DFT results

When the Rh-Ir compound RhIr<sub>7</sub> (Fm-3m, No. 225) is calculated with r²SCAN, the reflectance (450 nm) is 76 %, the reflectance (550 nm) is 74 %, the reflectance (633 nm) is 75 % and the reflectance (650 nm) is 75 %.

When the La-Ni-Ga-Sn compound La<sub>3</sub>NiGa<sub>3</sub>Sn<sub>2</sub> (P-62m, No. 189) is calculated with r²SCAN, the reflectance (450 nm) is 56 %, the reflectance (550 nm) is 50 %, the reflectance (633 nm) is 57 % and the reflectance (650 nm) is 56 %.

When the Hf-Pd-Ga compound Hf<sub>4</sub>PdGa<sub>3</sub> (Pmm2, No. 25) is calculated with r²SCAN, the reflectance (450 nm) is 41 %, the reflectance (550 nm) is 47 %, the reflectance (633 nm) is 53 % and the reflectance (650 nm) is 52 %.

When the Fe-Ni-Cu compound FeNi<sub>4</sub>Cu<sub>3</sub> (I4/mmm, No. 139) is calculated with r²SCAN, the reflectance (450 nm) is 62 %, the reflectance (550 nm) is 65 %, the reflectance (633 nm) is 67 % and the reflectance (650 nm) is 67 %.